r2SCAN+rVV10 gives Mn substituting for Ag (site 1 of 2) in BeAg2SiSe4 (I-4) (6.25% Mn) (remark: doubtful: the moment doesn't fit the electron count, so bands are partly filled on this k-mesh) a total magnetic moment per cell of 4.25 μB and a maximum local spin moment of 4.058 μB.
AM05 gives the neutral point defect Vac_S in Ba4Bi2S (#12) (28-site supercell) a total magnetic moment per cell of 0.000 μB and a maximum local spin moment of 0.000 μB.
r²SCAN gives the neutral point defect Zn_Bi (site 1 of 2) in ZnBi2MnO6 (#146) (30-site supercell) a total magnetic moment per cell of 8 μB and a maximum local spin moment of 2.626 μB.
HISS gives the point defect Mn_Cu in CuSbSe (#198) (Mn doping level: 25%) a total magnetic moment per cell of 2.511 μB and a maximum local spin moment of 3.658 μB.
r²SCAN gives the neutral point defect Vac_Zn (site 6 of 8) in Zn2SeTe (#156) (48-site supercell) (remark: doubtful) a total magnetic moment per cell of 0.222 μB and a maximum local spin moment of 0.042 μB.
HSE gives the neutral point defect Ir_Ge in CuIrGeS4 (#74) (28-site supercell) (remark: doubtful) a total magnetic moment per cell of 0.000 μB and a maximum local spin moment of 0.000 μB.
GGA-PBEsol gives the point defect Cu_Co in Co4B6O13 (#217) (1-in-8 replacement) (remark: not the ground state) a total magnetic moment per cell of 22 μB and a maximum local spin moment of 2.496 μB.
DFT-LDA gives the point defect Br_Se in Ag2AlBSe4 (#82) (1-in-16 replacement) (remark: doubtful: the moment doesn't fit the electron count, so bands are partly filled on this k-mesh) a total magnetic moment per cell of 0.766 μB and a maximum local spin moment of 0.129 μB.
GGA-PBEsol predicts that the point defect Y_Ba (site 1 of 2) in BaTiO3 (BTO) (#20) (1-in-6 replacement) (remark: doubtful) has a total magnetic moment per cell of 0.390 μB and a maximum local spin moment of 0.150 μB.